First-principles data

Q: What does DFT (PBEsol) give for monoclinic Hf5P5O2 (#12)?
A: The unit cell volume (Z = 2) is 385.0 Å³.

Q: What does r²SCAN0 give for orthorhombic CuCd2F5 (#63)?
A: The unit cell volume is 489.6 Å³ and the number of formula units Z is 4.

Task: estimate the r2SCAN meta-GGA result for cubic SrAg6O8 (#225).
Answer: unit cell volume (Z = 4) 1004 Å³ and volume per atom 16.73 Å³

Q: What does GAM give for monoclinic AgHg2InSe2S2 (#8)?
A: The unit cell volume (16 atoms) is 474.0 Å³ and the volume per atom is 29.63 Å³.